## SrPd4Sb2 (P42/mnm)
DFT-r2SCAN results
energy above hull: 31 meV/atom
cohesive energy: 4.00 eV/atom
states at Fermi level: 0.46 per eV per atom
unenhanced Sommerfeld coefficient: 7.63 mJ/(mol K²)
density: 8.91 g/cm³
formation energy with spin-orbit coupling: -0.664 eV/atom

## K3NaMg2Pb2 (Pm)
DFT-r2SCAN results
energy above hull: 31 meV/atom
cohesive energy: 1.80 eV/atom
states at Fermi level: 0.011 per eV per atom
unenhanced Sommerfeld coefficient: 0.24 mJ/(mol K²)
density: 3.30 g/cm³
formation energy with spin-orbit coupling: -0.232 eV/atom

## ScBa₃Sb₂O₉ (P3̄m1, trigonal)
DFT-r2SCAN results
energy above hull: 60 meV/atom
cohesive energy: 5.39 eV/atom
states at Fermi level: 0.11 per eV per atom
unenhanced Sommerfeld coefficient: 3.9 mJ/(mol K²)
density: 6.51 g/cm³
formation energy with spin-orbit coupling: -2.660 eV/atom

## AuScGe (P6₃mc, hexagonal)
DFT-r2SCAN results
energy above hull: 0.0 meV/atom
cohesive energy: 4.56 eV/atom
states at Fermi level: 0.14 per eV per atom
unenhanced Sommerfeld coefficient: 0.99 mJ/(mol K²)
density: 9.33 g/cm³
formation energy with spin-orbit coupling: -0.812 eV/atom

## GaCo₂Ti₂ (P4/mbm, tetragonal)
DFT-r2SCAN results
energy above hull: 153 meV/atom
cohesive energy: 4.66 eV/atom
states at Fermi level: 0.88 per eV per atom
unenhanced Sommerfeld coefficient: 10.35 mJ/(mol K²)
density: 6.96 g/cm³

## TiGaSb (P4/nmm)
DFT-r2SCAN results
energy above hull: 127 meV/atom
cohesive energy: 3.70 eV/atom
states at Fermi level: 0.71 per eV per atom
unenhanced Sommerfeld coefficient: 5.01 mJ/(mol K²)
density: 6.88 g/cm³
formation energy with spin-orbit coupling: -0.344 eV/atom

## Al₂AuRu (P4/mmm, tetragonal)
DFT-r2SCAN results
energy above hull: 14 meV/atom
cohesive energy: 4.84 eV/atom
states at Fermi level: 0.26 per eV per atom
unenhanced Sommerfeld coefficient: 2.48 mJ/(mol K²)
density: 10.16 g/cm³
formation energy with spin-orbit coupling: -0.629 eV/atom

## GaMg₃ (Pm3̄m, cubic)
DFT-r2SCAN results
energy above hull: 45 meV/atom
cohesive energy: 2.07 eV/atom
states at Fermi level: 0.37 per eV per atom
unenhanced Sommerfeld coefficient: 3.48 mJ/(mol K²)
density: 2.95 g/cm³

## Pt₄Ca₄Si₃ (C2/c, monoclinic)
DFT-r2SCAN results
energy above hull: 0.0 meV/atom
cohesive energy: 5.19 eV/atom
states at Fermi level: 0.25 per eV per atom
unenhanced Sommerfeld coefficient: 6.5 mJ/(mol K²)
density: 7.83 g/cm³
formation energy with spin-orbit coupling: -1.075 eV/atom

## Pd₂RhLa₂ (Amm2, orthorhombic)
DFT-r2SCAN results
energy above hull: 69 meV/atom
cohesive energy: 5.08 eV/atom
states at Fermi level: 0.51 per eV per atom
unenhanced Sommerfeld coefficient: 6.00 mJ/(mol K²)
density: 8.67 g/cm³

## Sn₁₂Ni₄Ca (Im3̄, cubic)
DFT-r2SCAN results
energy above hull: 51 meV/atom
cohesive energy: 3.66 eV/atom
states at Fermi level: 0.43 per eV per atom
unenhanced Sommerfeld coefficient: 17.2 mJ/(mol K²)
density: 7.29 g/cm³
formation energy with spin-orbit coupling: -0.144 eV/atom

## RuLaPF (P4/nmm, tetragonal)
DFT-r2SCAN results
energy above hull: 0.0 meV/atom
cohesive energy: 5.94 eV/atom
states at Fermi level: 0.54 per eV per atom
unenhanced Sommerfeld coefficient: 5.04 mJ/(mol K²)
density: 7.04 g/cm³